Simulation summary

Crystal & Symmetry & Method & Result \\
\hline
MgTiO₃ & P4mm & LDA & unit cell volume (Z = 1) 58.16 Å³ \\
NH₄FeO₂ & I4̄2d & r²SCAN & unit cell volume (32 atoms) 267.2 Å³ \\
K₃AlO₃ & C2/m & r²SCAN & unit cell volume (28 atoms) 479.6 Å³; volume per atom 17.13 Å³ \\
La₂BiTaO₇ & C222₁ & PBEsol & unit cell volume 665.3 Å³; number of formula units Z 4; volume per atom 15.12 Å³ \\
NiPd & P6̄m2 & revTPSS & unit cell volume 25.55 Å³; number of atoms in the cell 2; volume per atom 12.78 Å³ \\
IrPtCu2Al4 & Cmm2 & r2SCAN+SOC & unit cell volume 216.7 Å³; number of atoms in the cell 16; volume per atom 13.54 Å³ \\
RbNaCdTe₂ & Cccm & SevenNet-0 (machine-learned potential) & unit cell volume (20 atoms) 752.1 Å³; volume per atom 37.61 Å³ \\
Ti₂Nb₂In & C2/m & r²SCAN & unit cell volume 183.3 Å³; number of formula units Z 2; volume per atom 18.33 Å³ \\
TlCd & P4/mmm & PBEsol & unit cell volume 50.33 Å³; number of atoms in the cell 2; volume per atom 25.16 Å³ \\
Hf₃Al₄B₂ & R32 & PBEsol & unit cell volume (hexagonal axes, Z = 3) 403.6 Å³ \\
CsTiTaO5 & Pnma & HSE06 & unit cell volume (32 atoms) 498.2 Å³ \\
Pt₂SeS & Fmmm & HISS & unit cell volume 638.0 Å³; number of formula units Z 8 \\
Sr₂ZnGa₃ & Fmmm & r²SCAN & unit cell volume 1229 Å³; number of formula units Z 8 \\
In₂PSb & C2/m & HSE06 & unit cell volume 193.4 Å³; number of formula units Z 2 \\
InSb-I & - & LDA & unit cell volume (8 atoms) 270.7 Å³ \\
SrIn5 & P6/mmm & SOGGA11 & unit cell volume (Z = 1) 181.4 Å³ \\